Simulation summary

Compound  Space group  Functional  Result
NaP$_4$N$_7$  C2/c  r2SCAN  electron DOS mass m$_{de}$ 1.7 m0; CB effective density of states at 300 K 5.6e+19 cm^-3; energy distance from the lowest conduction band to the next 0.27 eV; hole effective mass 2.1 m0; m*$_{DOS}$,h 3.5 m0; effective density of states in the valence band at 300 K 1.7e+20 cm^-3
Rb2Cr2SnSe6  C2/m  r2SCAN+rVV10  energy separation to the next valence band of the same spin 0.00 eV